Simulation summary

Co2Y2Mg (No. 71), at 1.5 GPa; PBEsol+DMFT; Sommerfeld coefficient γ: 8.910 mJ/(mol K²)